Computed values

1. TiSi(210)–Sb(0001) interface: r2SCAN+rVV10 W$_{sep}$ 0.96 J/m^2, W$_{ad}$ (capped at 2γ_metal) 0.60 J/m^2, equilibrium wetting angle θ$_{eq}$ 0 deg, interfacial separation 2.22 Å
2. Pt$_{2}$Te$_{3}$(0001) (R$\bar{3}$m)/MnIr(110) (P4/mmm): r2SCAN+rVV10 W$_{sep}$ 2.19 J/m^2, shortest nearest-neighbor distance across the interface 2.51 Å, work function of the film minus that of the substrate -0.178 eV